DFT (PBE) gives lithium iodide in Fddd a total spin moment per formula unit of 0.00 μB. DFT (PBE) gives MnAuZn2 in P4/mmm (remark: another spin order may be lower) a magnetic moment of 2.61 μB per formula unit. r2SCAN meta-GGA predicts that In4WO5 in P21/c (remark: the magnetic order is undecided) has a total spin moment per formula unit of 0.3 μB. r²SCAN+U gives Na4CuO3 in Cc a total magnetic moment of 1.00 μB per formula unit. r²SCAN+U gives Ti2TcO6 in Imm2 a net magnetic moment of 0.00 μB per formula unit. DFT (PBEsol) gives Ca12Si3O16(OH)4 in P-421c a M_tot per f.u. of 0.00 μ_B. HSE06 hybrid DFT gives PbCr2O6 in P-31m (remark: another spin order may be lower) a magnetic moment of 2.00 μB/formula unit. r2SCAN meta-GGA predicts that La3Os2O10 in C2/m has a magnetic moment per formula unit of 0.00 μB. r2SCAN meta-GGA predicts that LiScS2 in R-3m has a magnetic moment of 0.00 μB per formula unit. r²SCAN+rVV10 predicts that Ge31TcTe8Se24 in R3m has a magnetic moment of 1.00 μB per formula unit. PBEsol+SOC gives LiCrSe2 in P-3m1 a magnetic moment of 3.0 μB per formula unit. r²SCAN+U predicts that manganese(III) fluoride in C2/c has a net magnetic moment of 4.0 μB per formula unit. r2SCAN meta-GGA predicts that Ti3NbIn2N2 in P3m1 (remark: the magnetic order is undecided) has a total spin moment of 0.14 μB per formula unit. r2SCAN meta-GGA predicts that Na5Ir2(HF2)F10 in C2 has a net magnetic moment of 0.00 μB/formula unit. r2SCAN meta-GGA predicts that Gd3RuO7 in Cmc21 (remark: the magnetic order is undecided) has a net magnetisation of 7.00 μB per formula unit. r2SCAN meta-GGA predicts that FeIr3 in I-43m has a total magnetic moment of 2.71 μB/formula unit. DFT (PBEsol) predicts that Ti3O4 in I4/mmm has a net magnetic moment of 0.00 μB per formula unit. r2SCAN meta-GGA predicts that LaCo3Ge2 in P6/mmm has a net magnetisation of 0.00 μB per formula unit. r2SCAN meta-GGA gives Na3SrNiGe in P21/m (remark: the magnetic order is undecided) a magnetic moment of 0.00 μB per formula unit. r2SCAN meta-GGA gives Ta2Fe3Co in P63/mmc a total magnetic moment per formula unit of 8.20 μB. r²SCAN+rVV10 gives TiVO4 in P21 a magnetic moment of 1.00 μB per formula unit. r2SCAN meta-GGA gives CoRhAs in Pnma a net magnetisation of 0.00 μB per formula unit. r²SCAN+rVV10 predicts that Y5C2As4 in C2/m has a total magnetic moment of 0.00 μB/formula unit. r2SCAN meta-GGA predicts that Sr3Sc2O6 in I4/mmm has a magnetic moment per formula unit of 0.00 μB. r²SCAN+U predicts that Ac2MnTcO6 in Fm-3m has a net magnetic moment of 2.0 μB per formula unit. rVV10 gives C14H22CuN4 in P-1 (remark: another spin order may be lower) a total spin moment of 1.00 μB per formula unit. r2SCAN meta-GGA predicts that VS4I in P-1 has a M_tot per f.u. of 0.00 μ_B. HSE06 hybrid DFT predicts that BaCaRu2O6 in Imm2 (remark: another spin order may be lower) has a magnetic moment per formula unit of 4.0 μB. r2SCAN meta-GGA predicts that CsCuHfS3 in Cmcm has a magnetic moment per formula unit of 0.00 μB. r2SCAN meta-GGA gives CsIr2As2 in I4/mmm a magnetic moment of 0.00 μB/formula unit. r2SCAN meta-GGA gives GdY3Ti4O12 in Pm (remark: not the ground state) a magnetic moment of 11.0 μB per formula unit. HSE06 hybrid DFT predicts that SrPbCdO4 in P2/m has a net moment of 0.00 μB/formula unit.